[r2SCAN meta-GGA] Zr₄BN in Imma, No. 74: plasma energy = 2.6 eV, root mean square Fermi speed = 0.37 ×10⁶ m/s, states of both spins at Fermi level = 0.34 per eV per atom, electron phonon coupling lambda = 0.20, transport electron phonon coupling = 0.22, phonon energy below which half of the transport coupling lies = 22 meV
[r2SCAN meta-GGA] SrAuIn₂Ge in I4mm, No. 107: plasma energy = 4.4 eV, root mean square Fermi speed = 0.93 ×10⁶ m/s, coupling weighted logarithmic mean phonon energy = 9.1 meV, coupling weighted root mean square phonon energy = 12 meV, lambda times mean square phonon energy = 44 meV², phonon energy below which half of lambda lies = 9.5 meV
[GGA-PBEsol] Ni₃Pt₄Zn in I4/mmm, No. 139: plasma energy (carriers by spin, majority) = 3.3 eV, electron phonon coupling lambda (carriers by spin, majority) = 0.16, transport electron phonon coupling (carriers by spin, majority) = 0.16, plasma energy (carriers by spin, minority) = 2.8 eV, states at Fermi level (carriers by spin, minority) = 0.92 per eV per atom, electron phonon coupling lambda (carriers by spin, minority) = 0.41
[PBEsol + spin-orbit coupling] TiSb₂ (titanium diantimonide) in I4/mcm, No. 140: plasma energy (a) = 1.5 eV, plasma energy (c) = 1.7 eV